First-principles data

[PBEsol+DMFT] α-O₄Sr₂V: electronic specific heat coefficient = 34.307 mJ/(mol K²)
[r²SCAN+rVV10] barium cerium actinium selenide Ba₂CeAcSe₄ [P2/m]: E_hull = 20 meV atom⁻¹, energy of cohesion = 5.19 eV per atom, density of states at the Fermi energy = 0.59 per eV per atom, unenhanced Sommerfeld coefficient γ = 11.04 mJ/(mol K²), crystallographic density Dx = 6.18 g/cc, ΔHf (incl. SOC) = -2.256 eV per atom
[r²SCAN+U] barium lanthanum iron oxide Ba₂LaFeO₆ [Fm3̄m]: CV at 50 K = 53 J/(mol K), CV at 100 K = 111 J/(mol K), CV at 200 K = 178 J/(mol K), CV at 298 K = 209 J/(mol K), CV at 600 K = 238 J/(mol K), CV at 1000 K = 245 J/(mol K)
[r2SCAN] calcium silicide Ca₁₄Si₁₉ [R3̄c]: E_hull = 3 meV atom⁻¹, energy of cohesion = 4.10 eV per atom, density of states at the Fermi energy = 0.22 per eV per atom, unenhanced Sommerfeld coefficient γ = 16.8 mJ/(mol K²), crystallographic density Dx = 2.46 g/cc
[PBEsol+DMFT] ordered Ge₀.₅Sn₀.₅TiC [I4̄m2]: electronic specific heat coefficient = 8.238 mJ/(mol K²)
[r2SCAN] La₃PtCu₂In₃ intermetallic [P6̄2m]: E_hull = 54 meV atom⁻¹, energy of cohesion = 4.25 eV per atom, density of states at the Fermi energy = 0.65 per eV per atom, unenhanced Sommerfeld coefficient γ = 13.77 mJ/(mol K²), crystallographic density Dx = 8.40 g/cc, ΔHf (incl. SOC) = -0.638 eV per atom
[r2SCAN] chromium vanadium sulfide Cr₂VS₄ [C2/m]: CV at 50 K = 18.9 J/(mol K), CV at 100 K = 70.0 J/(mol K), CV at 200 K = 131.6 J/(mol K), CV at 298 K = 152.6 J/(mol K), CV at 600 K = 168.7 J/(mol K), CV at 1000 K = 172.2 J/(mol K)
[r2SCAN] Mg₇Zn₂ intermetallic [P3̄m1]: E_hull = 55 meV atom⁻¹, energy of cohesion = 1.66 eV per atom, density of states at the Fermi energy = 0.37 per eV per atom, unenhanced Sommerfeld coefficient γ = 7.83 mJ/(mol K²), crystallographic density Dx = 2.75 g/cc